DFT results

We ran r2SCAN with spin–orbit coupling on WMo2Te4Se2 [P3m1, no. 156] (remark: The undoped crystal's own electrons and holes change the coefficient by 10 μV/K or more up to 10¹⁹ per cm³ at 600 K and up to 10²⁰ at 900 K, and the second set's often at heavier doping and lower temperature too. Those values, of which some even have their sign reversed, hang on the gap, and on giving electrons and holes the same relaxation time. r2SCAN usually makes a gap too narrow. HSE06 gives these bands a gap of 0.71 eV) and found that its conductivity-to-relaxation-time ratio (undoped, a direction, 300 K) is 0.00031 ×10¹⁸ per Ω m s, its conductivity-to-relaxation-time ratio (undoped, a direction, 600 K) is 0.086 ×10¹⁸ per Ω m s and its conductivity-to-relaxation-time ratio (undoped, a direction, 900 K) is 0.70 ×10¹⁸ per Ω m s.

When V4Mo3Cr2 [C2/m, no. 12] is calculated with r2SCAN, the elastic tensor component C11 is 405 GPa, the elastic tensor component C12 is 153 GPa, the elastic tensor component C13 is 155 GPa, the elastic tensor component C22 is 334 GPa, the elastic tensor component C23 is 227 GPa and the elastic tensor component C33 is 326 GPa.

When Hf3Ti2Rh3 [P63/mcm, no. 193] is calculated with r2SCAN, the Hf 5d orbital occupancy per atom is 2.9, the Hf 5d-band center vs. EF (occupied states) is -2.35 eV, the Ti 3d orbital occupancy per atom is 2.9, the Ti 3d-band center vs. EF (occupied states) is -1.80 eV, the Rh 4d orbital occupancy per atom is 8.3 and the Rh 4d-band center vs. EF (occupied states) is -3.27 eV.

We ran r2SCAN with spin–orbit coupling on holes in ZnGa3ON3 [P1, no. 1] and found that its S at carrier concentration 1e+18 cm⁻³ and T = 900 K is 784 uV/K, its S at carrier concentration 1e+19 cm⁻³ and T = 900 K is 585 uV/K, its S at carrier concentration 1e+20 cm⁻³ and T = 900 K is 388 uV/K and its S at carrier concentration 1e+21 cm⁻³ and T = 900 K is 202 uV/K.

When HfZrZnIn [I4/mmm] is calculated with HSE06, the E_form is -0.2 eV/atom.

We ran r2SCAN on Fe5Co3 [P4/mmm, no. 123] and found that its shear modulus G is 113 GPa, its Young's modulus is 286 GPa, its Poisson ratio (ν) is 0.26, its calculated density is 8.29 g cm⁻³, its modulus of hydrostatic compression is 201 GPa and its elastic anisotropy (universal index) is 0.36.

When monoclinic Bi2Se3O10(110)/tetragonal Ga2AsP(100) [zincblende (110)] is calculated with r2SCAN+rVV10, the ideal work of separation (W_sep) is 0.48 J/m2, the shortest nearest-neighbor distance across the interface is 1.95 angstrom and the potential step due to the interface dipole is 0.04 eV.

When the N_{i} defect in Zr–Si–O glass (16.7 at.% Zr, 16.7 at.% Si and 66.7 at.% O) (avg. over sites, EF = 0 at the VBM, N2 molecule reference) is calculated with HSE06 (remark: this method failed its lab check; a learned potential made the glass), the ΔHf of the defect, charge state +1 is 1.17 eV, the ΔHf of the defect, charge state 0 is 3.62 eV, the ΔHf of the defect, charge state -1 is 6.54 eV, the ΔHf of the defect, charge state -2 is 10.50 eV and the ΔHf of the defect, charge state -3 is 13.61 eV.

When Si–N glass (54 at.% Si and 46 at.% N, 2.952 g/cc) is calculated with r2SCAN+rVV10 (remark: a learned potential made the glass; this method failed its lab check; its conductivities tend to be low), the diffuson thermal conductivity (Allen-Feldman) at 300 K is 1.19 W m⁻¹ K⁻¹ and the thermal diffusivity (300 K) is 0.582 mm²/s.

When K3NaO [Pm-3m, no. 221] is calculated with r2SCAN, the magnetization M is 0.0 μB/atom.

We ran r2SCAN+rVV10 on SrOsCl6 [R-3m, no. 166] and found that its AFM ordering temperature (TN) is 41 K, its molecular-field ordering temperature is 60 K, its Weiss constant θ is -84 K, its magnon band width is 16 meV, its maximum spin-wave velocity is 8.9 km/s and its minimum spin-wave velocity is 6.5 km/s.

We ran HSE06 with spin–orbit coupling on holes in La2Al4O9 [Pbam, no. 55] (remark: The holes are so heavy that they may hop rather than move in bands, which the calculation assumes) and found that its (PF/τ)_max (300 K) is 14 ×10¹⁰ W/(m K² s), its (PF/τ)_max (600 K) is 14 ×10¹⁰ W/(m K² s) and its (PF/τ)_max (900 K) is 15 ×10¹⁰ W/(m K² s).

When Ni2Zn [C2/m, no. 12] is calculated with r2SCAN, the Vzz at the Zn nucleus is -1.69 ×10²¹ V/m², the asymmetry parameter η of the Zn EFG tensor is 0.99, the modulus of the zinc nuclear quadrupole coupling e²Qq/h is 4.98 MHz and the highest ν_NQR(Zn) is 1.32 MHz.

When Fm-3m Pt(100) on Fm-3m LiH(100) is calculated with r2SCAN+rVV10 (remark: this method failed a lab check: work of separation), the ideal work of separation (W_sep) is 3.09 J/m2.

When Na2Mn2GeS6 [C2/m] is calculated with r2SCAN, the valence-band separation Ev1 − Ev2 within the VBM spin channel is 0.00 eV.

We ran rVV10 on HfTe2S [P21/m, no. 11] and found that its DOS near EF (about ±0.2 eV) is 0.237 states/eV per atom, its arithmetic mean of the Voigt and Reuss shear moduli is 24.97 GPa, its polycrystalline Young's modulus (Hill) is 62.47 GPa and its polycrystalline Poisson's ratio ν (Hill average) is 0.251.